Calculated properties

PrPdCu4 in F-43m was studied in DFT (r2SCAN) (remark: 4f moments left out), where its M_tot equals 0.00 μB per formula unit.

Within SCAN, rock-salt vanadium(II) oxide in Fm-3m, #225 (remark: in its own antiferromagnetic order) is found to have a M_tot of 0.00 μB per formula unit.

Within DFT (r2SCAN), iron monoxide in P-1, #2 is found to have a M_tot of 0.00 μB per formula unit.

Within DFT (PBE), Mo9P in Amm2, #38 is found to have a M_tot of 0.00 μB per formula unit.

Within r2SCAN+U, spessartine (Mn3Al2Si3O12) (remark: the magnetic order is undecided) is found to have a M_tot of 0.00 μB per formula unit.

thallium phosphide in C2/m, #12 was studied in DFT (r2SCAN), where its M_tot equals 0.00 μB per formula unit.

Within DFT (PBE), B2 CoFe is found to have a M_tot of 4.45 μB per formula unit.

Within DFT (r2SCAN), Sr2LaO3 in P-3m1 is found to have a M_tot of 0.00 μB per formula unit.